DFT results

BiCd2O2(PO4) (space group Cmc21)
functional: DFT (r2SCAN)
volume of the unit cell (40 atoms): 536.4 Å³

TiBiO3 (space group R-3c)
functional: DFT-PBEsol
volume of the unit cell (hexagonal axes): 356.9 Å³
number of formula units Z: 6
volume per atom: 11.90 Å³

Co3CrNb2 (space group P63/mmc)
functional: PET-OMat-S (machine-learned potential)
volume of the unit cell: 155.4 Å³
number of atoms in the cell: 12

AuRuF6 (space group R-3)
functional: MACE-MPA-0 (machine-learned potential)
remark: not the ground state
volume of the unit cell (hexagonal axes, 24 atoms): 375.3 Å³

Cd2MgHg2ZnS6 (space group Cm)
functional: SevenNet-0 (machine-learned potential)
volume of the unit cell (24 atoms): 598.5 Å³

Ca3PSb (space group Pmm2)
functional: r2SCAN+D3(BJ)
volume of the unit cell (Z = 1): 170.6 Å³

InCuAgMg (space group F-43m)
functional: SCAN
volume of the unit cell: 269.6 Å³
number of atoms in the cell: 16

GaP (space group R-3m)
functional: PET-OMAD-S (machine-learned potential)
volume of the unit cell (hexagonal axes): 241.3 Å³
number of atoms in the cell: 12

SrCaMnSb2 (space group Cc)
functional: DFT (r2SCAN)
volume of the unit cell (20 atoms): 614.2 Å³

ScGe2 (space group Cmcm)
functional: DFT (LDA)
volume of the unit cell: 206.9 Å³
number of atoms in the cell: 12
volume per atom: 17.24 Å³

rock-salt NdS
functional: PET-OMat-S (machine-learned potential)
volume of the unit cell: 190.3 Å³
number of formula units Z: 4

InBP2 (space group R-3m)
functional: MACE-MPA-0 (machine-learned potential)
volume of the unit cell (hexagonal axes): 202.1 Å³
number of atoms in the cell: 12

PtZrTiSe6 (space group P312)
functional: r2SCAN+rVV10
volume of the unit cell: 212.9 Å³
number of atoms in the cell: 9

Mo2Rb3I3Br6 (space group Cm)
functional: r2SCAN+rVV10
volume of the unit cell (28 atoms): 965.7 Å³
volume per atom: 34.49 Å³

WMoNaK3O8 (space group P3m1)
functional: DFT (r2SCAN)
volume of the unit cell: 238.3 Å³
number of atoms in the cell: 14

PtFeSi4 (space group R-3m)
functional: DFT-PBEsol
volume of the unit cell (hexagonal axes): 254.0 Å³
number of formula units Z: 3

Al4As3P (space group Pm-3m)
functional: DFT-PBEsol
volume of the unit cell: 140.6 Å³
number of formula units Z: 1

bcc In
functional: DFT-PBE
volume of the unit cell (2 atoms): 55.26 Å³

CrPbLiO4 (space group Imma)
functional: r2SCAN+U
volume of the unit cell (28 atoms): 341.9 Å³

tetragonal InTlTe2
functional: r2SCAN+rVV10
volume of the unit cell: 527.5 Å³
number of formula units Z: 4

SnMgO2 (space group Pmn21)
functional: MACE-MPA-0 (machine-learned potential)
volume of the unit cell: 122.4 Å³
number of formula units Z: 2

WZrC2 (space group R-3m)
functional: MACE-MPA-0 (machine-learned potential)
volume of the unit cell (hexagonal axes, 12 atoms): 138.0 Å³

RuSnBaO5 (space group P-1)
functional: DFT (r2SCAN)
volume of the unit cell: 445.8 Å³
number of atoms in the cell: 32

CuAu (space group Pm-3m)
functional: DFT-PBE
volume of the unit cell: 29.93 Å³
number of atoms in the cell: 2
volume per atom: 14.97 Å³